With r2SCAN+U+rVV10, we obtain for monoclinic CsCrNbCl6 (space group Cc, No. 9) a cell volume V of 1100 Å³ and a number of atoms in the cell of 36. With r²SCAN, we obtain for SrHg3 (space group P63/mmc) a cell volume V (8 atoms) of 217.8 Å³ and a volume per atom of 27.23 Å³. Calculations on Cd2SnS3 (space group C2/c) with PBEsol yield a volume of the unit cell (24 atoms) of 503.3 Å³. Calculations on orthorhombic SnSSe (space group Cmc21, No. 36) with HSE06+D3 yield a cell volume of 301.3 Å³ and a number of formula units Z of 4. Calculations on monoclinic Ca2MoO5 (space group C2, No. 5) with PBEsol yield a unit cell volume (16 atoms) of 236.7 Å³. Calculations on cubic Ag7Cu (space group Fm-3m, No. 225) with BEEF-vdW yield a cell volume (Z = 4) of 572.3 Å³. Calculations on monoclinic C3H10NI (space group P21/m, No. 11) with r2SCAN+rVV10 yield a volume of the unit cell (Z = 2) of 300.6 Å³ and a volume per atom of 10.02 Å³. With r²SCAN, we obtain for rhombohedral EuAmO4 (space group R-3m, No. 166) a cell volume (hexagonal axes, Z = 3) of 233.8 Å³. With r²SCAN, we obtain for NaLiC12 (space group Pmmm) a unit cell volume (14 atoms) of 134.3 Å³. Calculations on rhombohedral S2O2Cl5 (space group R3, No. 146) with r2SCAN+D4 yield a unit cell volume (hexagonal axes) of 1319 Å³ and a number of atoms in the cell of 54. With r²SCAN, we obtain for trigonal V3B5As (space group P-3m1, No. 164) a volume of the conventional unit cell of 175.5 Å³ and a number of atoms in the cell of 18. Calculations on tetragonal TiAgAl2 (space group P4/mmm, No. 123) with PBE yield a cell volume of 65.04 Å³ and a number of atoms in the cell of 4. With r2SCAN+D4, we obtain for tetragonal Li2BaSiS4 (space group I-42m, No. 121) a volume of the conventional unit cell (Z = 2) of 347.7 Å³. With SevenNet-0 (machine-learned potential), we obtain for monoclinic SnSi4Ge5 (space group Cm, No. 8) a volume of the unit cell (20 atoms) of 462.0 Å³. Calculations on tetragonal Ca2Ag4Ga3Al (space group P-4m2, No. 115) with r²SCAN yield a volume of the unit cell of 204.3 Å³ and a number of atoms in the cell of 10. With PBEsol, we obtain for tetragonal lithium aluminum selenide (LiAlSe2) (space group I-42d, No. 122) a unit cell volume (16 atoms) of 369.6 Å³ and a volume per atom of 23.10 Å³.